Computed values

| Crystal | Space group | Functional | Computed minimum direct band gap [eV] |
|---|---|---|---|
| Mg5ZnO6 | C2/m | hybrid DFT (HSE06) | 5.94 |